First-principles data

Ba2ZnN2 in I4/mmm
functional: AMSET without the carriers' screening of phonons (r2SCAN's bands fitted to HSE06's, with spin-orbit coupling)
n-type carrier mobility at 300 K computed with AMSET: 19 cm²/Vs
maximum n-type power factor at 300 K (AMSET): 3.5 μW/(cm K²)
thermoelectric power from AMSET for 10¹⁹ electrons/cm³ at 300 K: -279 μV/K
zT_max (n-type, 300 K, assumed κ$_{lat}$): 0.09
AMSET-calculated n-type mobility at 300 K along the axis with the second-highest mobility: 11 cm²/Vs
polar optical phonon scattering rate of electrons in the pure crystal at 300 K: 139.1 per ps